Calculated properties

r2SCAN run on NiPt8 in I4/mmm finished: net moment = 0.32 μB/atom
r²SCAN + spin-orbit coupling run on Bi3InTa4O16 in P1, electrons finished: Seebeck coefficient at 900 K (doping 1e+18 per cm³) = -743 μV/K, Seebeck coefficient at 900 K (doping 1e+19 per cm³) = -544 μV/K, Seebeck coefficient at 900 K (doping 1e+20 per cm³) = -346 μV/K, Seebeck coefficient at 900 K (doping 1e+21 per cm³) = -150 μV/K
r²SCAN+rVV10 run on Sr₃P₂O₈(0001) with an YFeO₃(110) overlayer finished: work of separation = 1.44 J/m², shortest distance across = 2.30 Å, interface dipole = 1.30 eV
r2SCAN run on digold sulfide (Au₂S) in Pn-3m, at 300 kelvin finished: cubic forces at classical thermal displacements percent of harmonic = 20, four phonon percent of heat carrying phonons scattering = 37, tunnelling percent of conductivity = 10
r²SCAN+SOC run on LuScIn in P4/nmm finished: density of states within about 0.2 eV of the Fermi level = 0.883 states/eV per atom
r²SCAN + spin-orbit coupling run on Ba₂Cu₂HfSe₅ in C2/m (remark: The undoped crystal's own electrons and holes change the coefficient by 10 μV/K or more up to 10¹⁸ per cm³ at 300 K, up to 10¹⁹ at 600 K and up to 10²⁰ at 900 K, and the second set's often at heavier doping and lower temperature too. Those values, of which some even have their sign reversed, hang on the gap, and on giving electrons and holes the same relaxation time. r2SCAN usually makes a gap too narrow. HSE06 gives these bands a gap of 0.67 eV) finished: undoped conductivity over relaxation time (third, 300 K) = 0.0097 ×10¹⁸ per Ω m s, undoped conductivity over relaxation time (third, 600 K) = 0.18 ×10¹⁸ per Ω m s, undoped conductivity over relaxation time (third, 900 K) = 0.58 ×10¹⁸ per Ω m s
r²SCAN+rVV10 run on Ca4P2Te in I-42d, at 300 K finished: frequency below which heat is carried (50%) = 52 cm-1, frequency below which heat is carried (90%) = 185 cm-1
MACE-MPA-0+D3(BJ) (machine-learned potential) run on SrCa₂Se₃ in P-3m1 finished: elastic constant C44 = 41.25 GPa, Poisson's ratio (Hill average) = 0.236, longitudinal speed of sound in a polycrystal = 4.839 km/s, transverse speed of sound in a polycrystal = 2.844 km/s, elastic Debye temperature = 312.7 K
r2SCAN run on Ca₄IrPd in C2/c finished: field gradient Vzz (Pd) = 4.20 ×10²¹ V/m², field gradient's asymmetry (Pd) = 0.74, quadrupole coupling size (Pd) = 67.0 MHz, highest NQR line (Pd) = 18.5 MHz
r2SCAN run on Nb₂Ru₃Ge₂ in R3m, at 600 kelvin finished: lattice thermal conductivity = 6.6 W/(m K), isotopically pure lattice thermal conductivity = 6.8 W/(m K), lattice thermal conductivity in 100 nm grains = 5.2 W/(m K), lattice thermal diffusivity = 2.6 mm²/s, isochoric heat capacity = 2.57 MJ/(m³ K), heat capacity weighted anharmonic linewidth percent of frequency = 1.0
PBEsol run on ZrTiTa₂Si₂ in P4mm finished: lowest optical phonon at the zone centre (negative if imaginary) = 129.4 cm⁻¹
r2SCAN run on Zr5Sn in Cmmm finished: interband ε2 (3 eV) = 16, interband ε2 (5 eV) = 8.9
LAK run on ZnScGaS₃Te in P1 (remark: doubtful: it includes the strain energy of another functional's geometry) finished: energy of formation = -1.14 eV/atom
HSE06 + spin-orbit coupling run on hexagonal Pd₂Ge in P-62m finished: undoped conductivity over relaxation time (a, 300 K) = 470 ×10¹⁸ per Ω m s, undoped conductivity over relaxation time (a, 600 K) = 480 ×10¹⁸ per Ω m s, undoped conductivity over relaxation time (a, 900 K) = 480 ×10¹⁸ per Ω m s, undoped conductivity over relaxation time (c, 300 K) = 690 ×10¹⁸ per Ω m s, undoped conductivity over relaxation time (c, 600 K) = 690 ×10¹⁸ per Ω m s, undoped conductivity over relaxation time (c, 900 K) = 690 ×10¹⁸ per Ω m s
r2SCAN run on Fe₂CoNi in Pmmm finished: largest atomic moment = 3.10 μB, magnetisation = 2.20 T, size of the spin polarisation at Fermi level = 69 %, lead of parallel spins over the best other order = 17 meV per magnetic atom
PBEsol run on Ni5Ge2 in P63cm finished: volume = 11.4 Å³/atom
r²SCAN+rVV10 run on Sr₂Eu₂Bi₂O in I4/mmm finished: site moments (Eu) = 6.67 μB, site moments (Bi) = -0.06 μB, site moments (O) = -0.08 μB
r²SCAN+U run on CsNiP3O9 in R3 finished: nearest neighbours (P–O) = 1.48 Å, nearest neighbours (Ni–O) = 2.05 Å, nearest neighbours (Cs–O) = 3.03 Å
HSE03 run on MgSn₂Sb₂ in Cmc2₁, (110) facet, 9.1 Å slab finished: theoretical band gap = 0.20 eV
WC run on V₂CGe in P6₃/mmc, +3.38% shear deformation between [1-100] and [11-20] finished: theoretical band gap = 0.00 eV; vs measured: unstrained V2CGe (MAX phase, P63/mmc): band gap = 0 eV (a metal, no gap)
r2SCAN run on LaW2B6 in Immm finished: shear modulus = 180 GPa, Young's modulus = 436 GPa, Poisson ratio = 0.21, density = 9.81 g/cm³, hydrostatic bulk modulus = 249 GPa, universal anisotropy index = 0.31
r2SCAN run on SrRhSi₂ in Cmcm finished: electrons per atom (filled shells, Rh 4d) = 8.5, band centre from the Fermi level (filled shells, Rh 4d) = -3.34 eV, electrons per atom (filled shells, Si 3p) = 3.0, band centre from the Fermi level (filled shells, Si 3p) = -3.35 eV
r2SCAN run on FeIrZn in Cmcm finished: volume = 13.3 Å³/atom
r²SCAN with HSE06 band edges run on Zn₂SnSiN₄ in Pmn2₁, v_Zn center, μi fixed by the host's decomposition phases finished: formation energy with Fermi level at valence band top (charge +1) = 5.24 eV, formation energy with Fermi level at valence band top (charge -1) = 6.22 eV, formation energy with Fermi level at valence band top (charge -2) = 7.50 eV
r2SCAN run on Pt₂CoAl in I4/mmm finished: energy of formation = -0.67 eV/atom
HSE06 run on gallium monophosphide (GaP), (v_Ga + Te_P) complex finished: transition level above valence band (+1/0) = 0.23 eV, transition level below conduction band (+1/0) = 2.00 eV, transition level above valence band (0/-1) = 0.49 eV, transition level below conduction band (0/-1) = 1.74 eV, transition level above valence band (-1/-2) = 0.82 eV, transition level below conduction band (-1/-2) = 1.42 eV
PBEsol run on CaZrTi₂O₇ in C2, F_O center (site 3 of 4), 1/21 substitution finished: substitution energy = 0.74 eV
r2SCAN run on ThNi₂H₂ in P6/mmm finished: interband ε2 (0.5 eV) = 49, interband ε2 (0.75 eV) = 56, interband ε2 (1 eV) = 40, interband ε2 (1.25 eV) = 33, interband ε2 (1.5 eV) = 28, interband ε2 (2 eV) = 16
LDA run on CuGa₂Te₄ in I-42m, initially I-42m finished: energy of formation = -0.21 eV/atom
r2SCAN run on Sc₆InAl₅ in Immm finished: colour CIELAB (L*) = 82, colour CIELAB (a*) = -1, colour CIELAB (b*) = 5, colour CIELAB (C*) = 5
r2SCAN run on Ba6Sr5Ca in Immm finished: site moments (Ca) = 0.03 μB
r²SCAN+rVV10 run on Cu₃Ge(100) with a Ta₆S(001) overlayer finished: work of separation = 4.38 J/m², shortest distance across = 2.59 Å, contact potential = -1.18 eV